Simulation summary

## La4Sb3S (space group P2/c)
r2SCAN+rVV10 results
magnetic moment per formula unit: 0.00 μB

## Pb2PtNa (space group #63)
r2SCAN results
magnetic moment per formula unit: 0.00 μB

## C3H3N3S3 (space group #2)
r2SCAN+rVV10 results
magnetic moment per formula unit: 0.00 μB

## FeMo20Si42 (space group #3)
r2SCAN results
magnetic moment per formula unit: 0.00 μB

## Cd5Cu2Cs4Se8 (space group #111)
r2SCAN+rVV10 results
magnetic moment per formula unit: 0.00 μB

## Pt4RhCe2Si3 (space group #129)
r2SCAN results
remark: the magnetic order is undecided
magnetic moment per formula unit: 0.21 μB

## Ni9AuBi2 (space group P4/mmm)
PBEsol results
remark: another spin order may be lower
magnetic moment per formula unit: 0.84 μB

## Li2SrO4 (space group #12)
HSE06 results
magnetic moment per formula unit: 0.00 μB